PBEsol run on C4CsPd2Rb3 (space group Cm) finished: mean linear expansion coefficient α at 300 K = 20.49 ×10⁻⁶ K⁻¹, Grüneisen parameter at 300 K = 1.177, constant-pressure heat capacity at 300 K = 215.7 J/(mol K), 298.15 K entropy = 367.6 J/(mol K)
PBEsol+DMFT at 600 K with a fixed double counting, paramagnetic run on lanthanum pentanickel (LaNi5) (space group F-43m), double counting: fixed, kelvin: 600 finished: DMFT bandgap E_g in the PM phase = 0.0 eV, m*/m_band (DMFT) = 2.1, DMFT electronic specific heat coefficient per formula unit = 32.3 mJ/(mol K²), maximum single-axis long-lived local moment of the paramagnetic phase from DMFT = 0.6 μB, largest unscreened (instantaneous) local moment along one axis within DMFT = 1.05 μB [expt.: LaNi5 (Haucke compound, P6/mmm): band gap = 0 eV (a metal, no gap); LaNi5 (P6/mmm): Sommerfeld coefficient = 36.48 mJ/(mol K²) (from data at 1-5 K, heat capacity)]